DFT (r2SCAN) predicts that SmCoGa₂ in Cmmm (remark: 4f moments left out) has a magnetic moment per formula unit of 0.00 μB.
hybrid DFT (HSE06) gives Mg₃WN₄ in I4̄3m a magnetic moment of 0.00 μB per formula unit.
DFT-LDA gives LaMnCoGe2 in I-4m2 (remark: other calculations of this phase find no net moment) a net magnetic moment of 2.20 μB per formula unit.
r²SCAN+rVV10 predicts that orthorhombic B₆Se has a total spin moment per formula unit of 0.00 μB.
DFT (r2SCAN) predicts that KCa2LaFe2O6(TeO3) in P21 has a magnetic moment of 0.00 μB/formula unit.
DFT (r2SCAN) gives Ti3VIr6 in P21/m a magnetic moment of 0.00 μB/formula unit.
mBEEF predicts that Ni₃Fe₄ in I4/mmm has a magnetic moment of 13.34 μB/formula unit.
AM05 gives MnAu2 in Immm (remark: another spin order may be lower) a magnetic moment of 4.03 μB/formula unit.